Na8HfP4 in Fd-3m; DFT-r2SCAN; occupation n_5d per Hf atom 3.1; occupation n_3p per P atom 4.5; normalized first moment of the occupied P 3p projected density of states about the VBM -1.14 eV